DFT results

At the PET-MAD-S 1.6 (machine-learned potential) level, MgGa2As2 (R-3m, no. 166) shows a unit cell volume (hexagonal axes) of 317.9 Å³ and a number of atoms in the cell of 15.